Calculated properties

compound & symmetry & method & phonon entropy at 50 K [J/(mol K)] & phonon entropy at 100 K [J/(mol K)] & phonon entropy at 200 K [J/(mol K)] & phonon entropy at 298 K [J/(mol K)] & phonon entropy at 600 K [J/(mol K)] & phonon entropy at 1000 K [J/(mol K)] \\
\hline
CsHBrCl & Ima2 & r²SCAN+rVV10 & 42.8 & 83.6 & 132.0 & 163.2 & 223.6 & 271.6 \\